DFT results

compound & symmetry & functional & remark & result \\
\hline
ScTc$_{2}$ & Fd$\bar{3}$m & r²SCAN & - & volume of the unit cell 403.7 Å³; number of atoms in the cell 24 \\
Ag$_{9}$In$_{2}$Sn & P$\bar{3}$m1 & PET-OMat-S (machine-learned potential) & - & volume of the unit cell 229.8 Å³; number of atoms in the cell 12 \\
cubic CdO$_{2}$ & - & r²SCAN+rVV10 & - & volume of the unit cell (12 atoms) 148.2 Å³; volume per atom 12.35 Å³ \\
NbPd$_{3}$Te$_{3}$ & Pmmn & r²SCAN+rVV10 & - & volume of the unit cell (14 atoms) 309.7 Å³ \\
SnSi & F-43m & GGA-PBEsol & - & volume of the unit cell 215.8 Å³; number of formula units Z 4 \\
NaCl-type GaSb & - & HSEsol+SOC & - & volume of the unit cell (Z = 4) 183.5 Å³ \\
Ta$_{2}$Ni$_{3}$Rh$_{3}$ & Pmmm & GGA-PBEsol & - & volume of the unit cell 105.1 Å³; number of atoms in the cell 8 \\
BaFe$_{2}$Si & P6$_{3}$/mmc & r²SCAN & doubtful & volume of the unit cell (8 atoms) 173.1 Å³; volume per atom 21.63 Å³ \\
La$_{2}$NiI & Pnma & r²SCAN+rVV10 & - & volume of the unit cell (16 atoms) 476.2 Å³ \\
La$_{2}$Ru$_{4}$AlIn$_{3}$B$_{2}$ & I4mm & OFR2 & - & volume of the unit cell (24 atoms) 431.2 Å³; volume per atom 17.97 Å³ \\
ZnHfO$_{3}$ & R3c & GGA-PBEsol & - & volume of the unit cell (hexagonal axes) 342.4 Å³; number of formula units Z 6 \\
Pb2SSe & Pmm2 & MACE-MPA-0 (machine-learned potential) & - & volume of the unit cell 116.1 Å³; number of formula units Z 1; volume per atom 29.04 Å³ \\